{"compound": "Mg₂Pb", "space_group": "Fm-3m", "method": "r²SCAN", "mean phonon frequency [cm-1]": 151, "Debye temperature of the mean phonon frequency [K]": 290, "widest phonon gap [cm-1]": 57, "zero point energy [meV/atom]": 28.1, "isochoric specific heat at 298 K [J/(g K)]": 0.278, "measured": "Debye temperature = 244 K"}
{"compound": "α-LiFeO2-type InLiO₂", "method": "r²SCAN", "rms displacement along one axis at 298 K (Li) [Å]": 0.173, "rms displacement along one axis at 298 K (In) [Å]": 0.068, "rms displacement along one axis at 298 K (O) [Å]": 0.089}
{"compound": "ζ-O₅V₂", "method": "r²SCAN", "highest phonon frequency [cm-1]": 1137, "highest longitudinal phonon frequency at gamma [cm-1]": 1132, "mean phonon frequency [cm-1]": 421, "Debye temperature of the mean phonon frequency [K]": 808, "widest phonon gap [cm-1]": 131, "zero point energy [meV/atom]": 78.4}
{"compound": "Br₁₂Cs₄MnSb₂", "space_group": "R-3m", "method": "r2SCAN+U+rVV10", "quadrupole coupling size (Sb) [MHz]": 74.9, "highest NQR line (Sb) [MHz]": 22.5}
{"compound": "Cd₂MgTe₄Zn", "space_group": "I-4", "method": "r2SCAN and r2SCAN+rVV10", "highest polar longitudinal frequency [cm-1]": 273}
{"compound": "ZrAlHfOx glass (Zr:Al:Hf = 57:33:10)", "method": "r2SCAN+rVV10", "remark": "a learned potential made the glass; this method failed its lab check; its conductivities tend to be low", "Allen-Feldman thermal conductivity at 300 K [W/(m K)]": 1.02, "thermal diffusivity at 300 K [mm²/s]": 0.406}
{"compound": "As₄O₃S", "space_group": "P1", "method": "rVV10", "volume [Å³/atom]": 19.2}
{"compound": "Ba₄Bi₈In", "space_group": "Pmm2", "method": "r2SCAN+rVV10", "plasma frequency [eV]": 3.67, "rms Fermi velocity [×10⁵ m/s]": 7.38, "resistivity times mean free path [×10⁻¹⁶ Ω m²]": 30.1, "lowest plasma frequency [eV]": 1.25, "highest plasma frequency [eV]": 4.61, "resistivity times mean free path along best axis [×10⁻¹⁶ Ω m²]": 21.7}
{"compound": "S₄Sc₈Se₃", "space_group": "C2/m", "method": "r²SCAN", "unscreened plasma energy of free electrons [eV]": 2.65, "least unscreened plasma energy over polarisations [eV]": 2.43, "plasmonic quality −ε1/ε2 at 633 nm": 0.76, "sunlight absorbed by an opaque piece [%]": 42, "daylight through a 10 nm film [%]": 52, "mean interband ε2 from 800 to 2500 nm": 32}
{"compound": "EuIrPb", "space_group": "P4/nmm", "system": "P = 4 GPa", "method": "PBEsol", "density of states within about 0.2 eV of the Fermi level [states/eV per atom]": 2.121, "spin polarisation near the Fermi level [%]": 72.52, "largest spin moment on one atom [μB]": 6.478}
{"compound": "LaNiO₃", "space_group": "Imma", "system": "[010]–[001] shear strain: +0.75%", "method": "PET-MAD-S 1.6 (machine-learned potential)", "lowest optical phonon at the zone centre (negative if imaginary) [cm⁻¹]": 60.23}
{"compound": "(010) Ge₂Hf₂Pt surface", "space_group": "C2/m", "system": "film thickness 4.0 Å", "method": "HSE06", "remark": "doubtful: it includes the strain energy of another functional's geometry", "surface energy [J/m2]": 1.73}
{"compound": "CsGeSb", "space_group": "P3m1", "method": "PBEsol", "remark": "doubtful", "static permittivity": 24.3}
{"compound": "C₂Ge₇Sn", "space_group": "I-4m2", "system": "+2% isotropic strain within the (100) plane", "method": "HSE06", "volume [Å³/atom]": 19.5}
{"compound": "CaGe(PO4)2", "space_group": "C2/c", "method": "r²SCAN", "elastic constant (C44) [GPa]": 85.6, "elastic constant (C55) [GPa]": 50.5, "elastic constant (C66) [GPa]": 61.5, "elastic constant (C15) [GPa]": 7.5, "elastic constant (C25) [GPa]": -1.2, "elastic constant (C35) [GPa]": -3.3}
{"compound": "AlIn₂N₅Sc₂", "space_group": "R3m", "system": "P = 4 GPa", "method": "PBEsol", "lowest optical phonon at the zone centre (negative if imaginary) [cm⁻¹]": 87.47, "mean electronic relative permittivity": 8.467, "long-wavelength refractive index (mean over directions)": 2.910, "birefringence (extraordinary less ordinary index)": -0.034}
{"compound": "InGaZrBr6", "space_group": "P-31c", "method": "r2SCAN+rVV10", "mean Bader charge (In) [e]": 0.79, "mean Bader charge (Ga) [e]": 0.72, "mean Bader charge (Zr) [e]": 2.23, "mean Bader charge (Br) [e]": -0.62}
{"compound": "F₃PS₄Sn₃", "space_group": "R3", "method": "r²SCAN", "shear modulus [GPa]": 5.7, "Young's modulus [GPa]": 14.4, "Poisson ratio": 0.26, "density [g/cm³]": 3.33, "hydrostatic bulk modulus [GPa]": 9.1, "universal anisotropy index": 2.7}
{"compound": "AgMn2InTe4", "space_group": "I-42m", "method": "r2SCAN+rVV10", "bulk over shear modulus": 3.46, "longitudinal sound speed [km/s]": 3.31, "transverse sound speed [km/s]": 1.51, "mean sound speed [km/s]": 1.70, "Debye temperature [K]": 160, "minimum lattice thermal conductivity [W/(m K)]": 0.35}
{"compound": "hexagonal In₂S₄Zn", "space_group": "P-3m1", "method": "r2SCAN+rVV10 shifted to the HSE06 gap", "computed onset above band gap [eV]": 0.22, "onset of direct absorption at 10 per μm [eV]": 3.18, "direct absorption at 589 nm [per μm]": 1.3, "efficiency of an ideal solar cell 0.5 μm thick by direct absorption [%]": 21.4}
{"compound": "alpha-quartz O₂Si", "system": "magnesium–aluminum defect pair (Mg_Si–Al_Si)", "method": "PBE0", "transition level above valence band (-1/-2) [eV]": 3.75}
{"compound": "Sb₅SnY₆", "space_group": "C2/m", "method": "r2SCAN+rVV10", "reflectance (450 nm) [%]": 36, "reflectance (550 nm) [%]": 33, "reflectance (633 nm) [%]": 34, "reflectance (650 nm) [%]": 34}
{"compound": "Ag₂Cu₂La₃", "space_group": "C2/m", "method": "r²SCAN", "states at the Fermi level [per eV per atom]": 0.65}
{"compound": "K3Y2RhO6", "space_group": "C2/m", "method": "r²SCAN", "energy above hull [meV/atom]": 60, "cohesive energy [eV/atom]": 5.15, "density [g/cm³]": 4.63}
{"compound": "Cl₈CsH₂Sb", "space_group": "P-1", "system": "native antimony interstitial", "method": "r2SCAN+rVV10 with HSE06 band edges", "remark": "further charges may be stable", "transition level above valence band (0/-1) [eV]": 2.60, "transition level below conduction band (0/-1) [eV]": 0.79}
{"compound": "antifluorite Mg2Ge", "space_group": "Fm-3m", "system": "electrons", "method": "r2SCAN+SOC", "remark": "The undoped crystal's own electrons and holes change the coefficient by 10 μV/K or more up to 10¹⁹ per cm³ at 600 K and up to 10¹⁹ at 900 K, and the second set's often at heavier doping and lower temperature too. Those values hang on the gap, and on giving electrons and holes the same relaxation time. r2SCAN usually makes a gap too narrow. HSE06 gives these bands a gap of 0.44 eV", "Seebeck coefficient at 900 K (doping 1e+18 per cm³) [μV/K]": -60, "Seebeck coefficient at 900 K (doping 1e+19 per cm³) [μV/K]": -186, "Seebeck coefficient at 900 K (doping 1e+20 per cm³) [μV/K]": -204, "Seebeck coefficient at 900 K (doping 1e+21 per cm³) [μV/K]": -92}
{"compound": "MgPaSbO6", "space_group": "P-31c", "method": "r2SCAN shifted to the HSE06 gap", "refractive index at long wavelengths": 1.96, "electronic permittivity": 3.84, "refractive index at 589 nm": 2.00, "birefringence at long wavelengths": 0.003, "birefringence at 589 nm": 0.003, "Abbe number": 38}
{"compound": "CoF₂O₆S₂", "space_group": "P-3", "method": "r2SCAN+U+rVV10", "mean on site force constant (Co) [N/m]": 180, "mean on site force constant (S) [N/m]": 1303, "mean on site force constant (O) [N/m]": 411, "mean on site force constant (F) [N/m]": 227}
{"compound": "S₃Sb₂", "space_group": "P2₁/m", "method": "r2SCAN+SOC", "remark": "The undoped crystal's own electrons and holes change the coefficient by 10 μV/K or more up to 10¹⁸ per cm³ at 900 K, and the second set's often at heavier doping and lower temperature too. Those values hang on the gap, and on giving electrons and holes the same relaxation time. r2SCAN usually makes a gap too narrow", "undoped conductivity over relaxation time (600 K) [×10¹⁸ per Ω m s]": 0.00033, "undoped conductivity over relaxation time (900 K) [×10¹⁸ per Ω m s]": 0.020}
{"compound": "Cr₈Mo", "space_group": "I4/mmm", "method": "PET-OMat-S (machine-learned potential)", "energy of formation [eV/atom]": 0.04}
{"compound": "AgO₃Se", "space_group": "P2₁/m", "method": "HSEsol", "computed band gap [eV]": 2.41}
{"compound": "KPdCl3", "space_group": "C2/m", "method": "r2SCAN+rVV10", "energy of formation [eV/atom]": -1.30}